Computed values

Q: What does DFT (r2SCAN) give for a Ta2Si contact on Si(001)?
A: The specific interfacial energy is 1.51 J/m2.

Task: estimate the r2SCAN+U result for Mo4O11 (molybdenum oxide) (space group Pc).
Answer: ρ 4.03 g/cm³ and E_compound − E_competing phases 4 meV/atom

Q: What does hybrid DFT (HSE06) give for a complex of a vacant O site and a Si atom occupying a Ge lattice site in rutile germanium dioxide (space group P4_2/mnm)?
A: The metastable transition level ε(+/2+) measured from the VBM is 2.85 eV, the metastable transition level ε(+/2+) measured down from the CBM is 0.89 eV, the metastable transition level ε(0/+) measured from the VBM is 2.53 eV and the metastable transition level ε(0/+) measured down from the CBM is 1.21 eV.

Q: What does DFT (PBEsol) give for intermetallic TiTa2W3 (space group P2/m)?
A: The electronic DOS in a window of about ±0.2 eV centered on the Fermi energy is 0.971 states/eV per atom, the G_Hill is 83.11 GPa, the VRH-averaged elastic modulus E is 223.9 GPa, the orientationally averaged unscreened plasma frequency is 6.444 eV, the bulk resistivity × MFP, directional mean is 7.044 10⁻¹⁶ Ω m² and the Poisson's ratio (Voigt–Reuss–Hill average) is 0.347.